Simulation summary

When Ba3Y2O6 in I4/mmm is calculated with DFT (r2SCAN), the cell volume is 410.8 Å³ and the number of formula units Z is 2.
We ran DFT (r2SCAN) on rhombohedral NbYC2 in R-3m, no. 166 and found that its cell volume (hexagonal axes) is 159.0 Å³ and its number of atoms in the cell is 12.